- tetragonal Ba-Sr-Zn compound BaSr₃Zn₂ [P4mm]: DFT-HSE06 N(E) within ~0.2 eV of EF 0.817 states/eV per atom
- ferrite (Fe): revPBE+D3 single-crystal elastic constant C33 310 GPa, single-crystal elastic constant C44 125 GPa, single-crystal elastic constant C66 125 GPa [lab value: C44 = 116 GPa (bcc, 250 K)]
- tetragonal Ti-Nb-Rh compound TiNb₂Rh₉ [P4/mmm]: DFT-r2SCAN bulk modulus B 266 GPa
- monoclinic cesium silver gold antimonide Cs₄AgAuSb₂ [C2/m]: r2SCAN+rVV10 formation energy per atom -0.56 eV atom⁻¹
- cubic double perovskite Sr₂AlNbO₆, biaxial ε∥ = +3%, (111) plane: LC-ωPBE computed lowest direct band-gap energy E_dir 9.808 eV
- monoclinic cesium titanium bromide Cs₃TiBr₆ [C2/c]: r2SCAN+U+rVV10 shifted to the HSE06 gap computed absorption edge offset above Eg 1.16 eV, threshold energy for direct absorption of 10 per micrometer 4.41 eV, optical absorption coefficient for vertical transitions at a wavelength of 589 nm 0.00 per μm, ideal solar conversion efficiency of a 0.5 micron thick PV cell without phonon-assisted absorption 1.1 %
- hexagonal Zr-Ni-Ir-Al compound Zr₃NiIr₂Al₃ [P6̄2m]: DFT-r2SCAN shear modulus of elasticity 68.9 GPa, Young's modulus 182 GPa, Poisson's ratio 0.32, D_calc 8.75 g cm⁻³, modulus of hydrostatic compression 167 GPa, elastic anisotropy (universal index) 1.6
- tetragonal actinium zinc vanadium nitride AcZn₂VN₄ [I4̄2m], under uniaxial strain of +1% in the [001] direction: DFT-r2SCAN lowest ω_opt(Γ) (< 0 if imaginary) 133.6 cm-1, average high-frequency dielectric constant 8.075, zero-frequency electronic refractive index (directional average) 2.842